Task: estimate the r2SCAN shifted to the HSE06 gap result for Rb2BiF6 (space group P21/c).
Answer: direct absorption at 589 nm 0.00 per μm

Q: What does r2SCAN+rVV10 shifted to the HSE06 gap give for zinc telluride?
A: The direct absorption at 589 nm is 0.00 per μm and the efficiency of an ideal solar cell 0.5 μm thick by direct absorption is 14.7 %.

Q: What does r2SCAN+rVV10 shifted to the HSE06 gap give for Cs4Ca3InCl12 (space group Im-3m)?
A: The direct absorption at 589 nm is 0.00 per μm and the efficiency of an ideal solar cell 0.5 μm thick by direct absorption is 2.6 %.

Q: What does r2SCAN+U shifted to the HSE06 gap give for Ca3Ge3Mo2O12 (space group Ia-3d)?
A: The direct absorption at 589 nm is 0.00 per μm and the efficiency of an ideal solar cell 0.5 μm thick by direct absorption is 1.4 %.

Q: What does r2SCAN+rVV10 shifted to the HSE06 gap give for Hg3MgTe4 (space group P-43m)?
A: The direct absorption at 589 nm is 10 per μm and the efficiency of an ideal solar cell 0.5 μm thick by direct absorption is 24.1 %.

Task: estimate the r2SCAN shifted to the HSE06 gap result for PuYTl2O6 (space group Fm-3m).
Answer: direct absorption at 589 nm 2.0 per μm and efficiency of an ideal solar cell 0.5 μm thick by direct absorption 20.8 %

Task: estimate the r2SCAN+rVV10 shifted to the HSE06 gap result for PdFr2Br6 (space group Fm-3m).
Answer: direct absorption at 589 nm 0.71 per μm and efficiency of an ideal solar cell 0.5 μm thick by direct absorption 14.8 %

Q: What does r2SCAN shifted to the HSE06 gap give for Pd2Nd2O7 (space group Fd-3m)?
A: The direct absorption at 589 nm is 0.00 per μm and the efficiency of an ideal solar cell 0.5 μm thick by direct absorption is 5.1 %.